DFT results

CdSnSeTe (P6_3mc, hexagonal) by MACE-MPA-0 (machine-learned potential) (remark: doubtful: it includes the strain energy of another functional's geometry) → heat of formation -0.33 eV per atom
MgThI6 (P-31m) by BEEF-vdW → heat of formation -1.40 eV per atom
GaAgOS (P2_1/c, monoclinic) by DFT-LDA → heat of formation -1.03 eV per atom
Zr2CN (Pmma) by HSE06 hybrid DFT (remark: doubtful: it includes the strain energy of another functional's geometry) → heat of formation -1.30 eV per atom
intermetallic La11Mg9Pd4 (Cmmm, orthorhombic) by r2SCAN meta-GGA → heat of formation -0.38 eV per atom
KGaS3 (Cmc21) by DFT-LDA → heat of formation -0.53 eV per atom
Ga4PAs2Sb (Amm2, orthorhombic) by rev-vdW-DF2 → heat of formation -0.25 eV per atom
aluminum gallium niobium oxide (AlGaNb2O8) (Cm, monoclinic) by TPSS (remark: doubtful: it includes the strain energy of another functional's geometry) → heat of formation -2.64 eV per atom
Ba12RhAu6 (R-3) by r2SCAN meta-GGA → heat of formation -0.56 eV per atom
Al2In2AsSb3 (Pmm2, orthorhombic) by DFT-LDA → heat of formation -0.18 eV per atom
intermetallic MnNiPdPt (Pmmm, orthorhombic) by r2SCAN meta-GGA → heat of formation -0.37 eV per atom
intermetallic Sr2IrZn (R3m, rhombohedral) by r2SCAN+rVV10 → heat of formation -0.30 eV per atom
HfCo5 (Cmmm) by HSE06 hybrid DFT (remark: doubtful: it includes the strain energy of another functional's geometry) → heat of formation -0.10 eV per atom
lead telluride (PbTe3) (Im-3m, cubic) by r2SCAN+rVV10 → heat of formation -0.17 eV per atom
intermetallic Hf2Zr4Pt3Rh3 (Pmmn, orthorhombic), 2/2 SL by PET-MAD-S 1.6 (machine-learned potential) → heat of formation -1.05 eV per atom
intermetallic V2Ni5Ru (Pbam, orthorhombic) by r2SCAN meta-GGA → heat of formation -0.20 eV per atom
magnesium aluminium oxide spinel (Fd-3m, cubic) by HSE06 hybrid DFT (remark: doubtful: it includes the strain energy of another functional's geometry) → heat of formation -3.15 eV per atom; vs experiment: formation enthalpy = -2299.9 kJ/mol (spinel)
cobalt copper silicide (Co2CuSi2) (P4/mbm, tetragonal) by r2SCAN meta-GGA → heat of formation -0.29 eV per atom
intermetallic La5In4Ga (P4/mmm, tetragonal) by r2SCAN meta-GGA → heat of formation -0.63 eV per atom
intermetallic La2YMg6 (P6/mmm, hexagonal) by r2SCAN meta-GGA → heat of formation -0.10 eV per atom
barium tetrathiophosphate (P-3m1, trigonal) by rSCAN (remark: doubtful: it includes the strain energy of another functional's geometry) → heat of formation -1.49 eV per atom
HfNbO3N (P-1) by r2SCAN meta-GGA → heat of formation -2.83 eV per atom
CoYGeSi (Cmcm, orthorhombic) by r2SCAN meta-GGA → heat of formation -0.75 eV per atom
intermetallic Au5Zn4In (P4/mmm, tetragonal) by r2SCAN meta-GGA → heat of formation -0.20 eV per atom
sodium thallium indium bromide (Na2TlInBr4) (P-1, triclinic) by r2SCAN meta-GGA (remark: doubtful: it includes the strain energy of another functional's geometry) → heat of formation -1.38 eV per atom
intermetallic RuMo5Cu2 (P-6m2, hexagonal) by PET-OMat-S (machine-learned potential) → heat of formation 0.39 eV per atom
indium gallium fluoride (InGaF6) (R-3, rhombohedral) by r2SCAN meta-GGA → heat of formation -2.86 eV per atom
MgRh2Bi (Fm-3m) by r2SCAN meta-GGA → heat of formation -0.29 eV per atom
niobium tungsten hafnium carbide (NbWHfC3) (P3m1, trigonal) by BEEF-vdW → heat of formation 0.02 eV per atom
CuAlTeS (Cc) by r2SCAN meta-GGA → heat of formation -0.65 eV per atom
intermetallic MnFePtNi3 (P4mm, tetragonal) by vdW-DF-cx (remark: doubtful: it includes the strain energy of another functional's geometry) → heat of formation 0.01 eV per atom
intermetallic Ba3Pd3Zn2 (Cmcm, orthorhombic) by r2SCAN meta-GGA → heat of formation -0.52 eV per atom